Simulation summary

ZrMgLa$_2$O$_6$ (P2$_1$/c) by GW (G₀W₀@r²SCAN) => VBM quasiparticle weight Z 0.77, renormalisation factor Z at the conduction-band minimum 0.80
Fe$_2$Cu$_2$Sr$_3$O$_5$S$_2$ (I4/mmm) by GW (G₀W₀@r²SCAN) => VBM quasiparticle weight Z 0.72, renormalisation factor Z at the conduction-band minimum 0.63
La$_2$TeF$_4$ (R$\bar{3}$m) by GW (G₀W₀@r²SCAN) => VBM quasiparticle weight Z 0.79, renormalisation factor Z at the conduction-band minimum 0.79
GaZnAgSe$_3$ (Cm) by GW (G₀W₀@r²SCAN) => VBM quasiparticle weight Z 0.77, renormalisation factor Z at the conduction-band minimum 0.80
CuAgBa$_2$Se$_2$F$_2$ (P$\bar{4}$m2) by GW (G₀W₀@r²SCAN) => VBM quasiparticle weight Z 0.74, renormalisation factor Z at the conduction-band minimum 0.81
LuYO$_4$ (Cm) by GW (G₀W₀@r²SCAN) => VBM quasiparticle weight Z 0.78, renormalisation factor Z at the conduction-band minimum 0.81
silver sesquioxide (Fdd2) by GW (G₀W₀@r²SCAN) => VBM quasiparticle weight Z 0.64, renormalisation factor Z at the conduction-band minimum 0.70
Li8TaNb7O24 (R3) by GW (G₀W₀@r²SCAN) => VBM quasiparticle weight Z 0.75, renormalisation factor Z at the conduction-band minimum 0.79, calculated electronic band gap E$_g$ with SOC included 5.35 eV